| Crystal | Symmetry | System | Method | Remark | Result |
|---|---|---|---|---|---|
| RhScAs | P-62m, #189 | - | r2SCAN meta-GGA | - | scandium 3d density of states at the Fermi energy per eV per scandium atom 0.72; rhodium 4d density of states at the Fermi energy per eV per rhodium atom 0.85; arsenic 4s density of states at the Fermi energy per eV per arsenic atom 0.034; arsenic 4p density of states at the Fermi energy per eV per arsenic atom 0.28 |
| Mo6ZnSi | Pm-3 | - | r2SCAN meta-GGA | - | shear modulus μ 133 GPa; elastic modulus 339 GPa |
| Zn4Ag3PdSr2 | P-4m2, #115 | - | r2SCAN meta-GGA | - | real part of the relative permittivity at 633 nm -16; imaginary part of the relative permittivity at 633 nm 9.5 |
| GeAs2Se4 | R-3m, #166 | (10-14) facet, outermost layer Se, subsurface As, from the bulk band edges | HSE06 hybrid DFT | - | E_vac − E_CBM 4.3 eV |
| P42/mnm RuO2(100) on Fd-3m La2Zr2O7(110) | - | - | r2SCAN+rVV10 | this method failed a lab check: work of separation | work of separation W_sep 0.95 J/m² |
| Li8SnO6 | R-3 | - | r2SCAN meta-GGA | - | energy above hull (E_hull) 0.0 meV per atom; atomization energy per atom 4.23 eV atom⁻¹; ρ 3.45 g/cc; formation enthalpy with spin-orbit coupling -2.031 eV atom⁻¹ |
| SmYNBr3 | C2/m | - | r2SCAN+rVV10 | - | minimum yttrium–nitrogen bond distance d_min 2.23 Å; minimum samarium–nitrogen bond distance d_min 2.36 Å; minimum yttrium–bromine bond distance d_min 2.90 Å; minimum samarium–bromine bond distance d_min 2.98 Å |
| SnGeO2 | Pc, #7 | - | MGGAC | - | median photon energy of the optical transitions 5.226 eV |